Simulation summary

At the PBE level, A15 Ti3Sb shows a D(E) averaged from about 0.2 eV below to about 0.2 eV above EF of 1.631 states/eV per atom.

According to r2SCAN, L10 ZnPt has a D(E) averaged from about 0.2 eV below to about 0.2 eV above EF of 0.204 states/eV per atom, a Fermi-surface average of vF of 12.13 10⁵ m/s, a Hill shear modulus of 72.02 GPa, an E_VRH of 192.7 GPa, a single-crystal elastic constant C11 of 329.3 GPa and a single-crystal elastic constant C12 of 109.8 GPa.

At the rev-vdW-DF2 level, a 2D sheet of TiSSe (parallel bilayer, S-on-Ti stacking) shows a D(E) averaged from about 0.2 eV below to about 0.2 eV above EF of 0.228 states/eV per atom and a bilayer binding energy of 0.330 J/m^2.

According to PBEsol, Heusler YCu2In (Fm-3m) has a D(E) averaged from about 0.2 eV below to about 0.2 eV above EF of 0.342 states/eV per atom, a Fermi-surface average of vF of 6.759 10⁵ m/s, a Hill shear modulus of 42.83 GPa, an E_VRH of 112.1 GPa, a single-crystal elastic constant C11 of 142.3 GPa and a single-crystal elastic constant C12 of 75.14 GPa.

At the WC level, hcp Ti (biaxially strained by +0.8% in the (0001) plane) shows a D(E) averaged from about 0.2 eV below to about 0.2 eV above EF of 1.062 states/eV per atom, a Fermi-surface average of vF of 2.768 10⁵ m/s, a total energy per atom referenced to zero strain of 1.418 meV atom⁻¹ and a mean biaxial stress (tension positive) of 1.680 GPa.

According to PBE+D3(BJ), the (100) surface of SnCu2MgSe4 (C2/m) (19.0 Å thin film) has a D(E) averaged from about 0.2 eV below to about 0.2 eV above EF of 0.321 states/eV per atom.

At the PBE+D3(BJ) level, PtSSe (C2/m) (biaxially strained by -1.6% in the (001) plane) (remark: doubtful) shows a D(E) averaged from about 0.2 eV below to about 0.2 eV above EF of 0.156 states/eV per atom.

At the LDA level, hcp Zn (P63/mmc) (+3% biaxial strain in the (11-20) plane) shows a D(E) averaged from about 0.2 eV below to about 0.2 eV above EF of 0.220 states/eV per atom, a Fermi-surface average of vF of 13.45 10⁵ m/s, a total energy per atom referenced to zero strain of 15.05 meV atom⁻¹ and a mean biaxial stress (tension positive) of 5.482 GPa.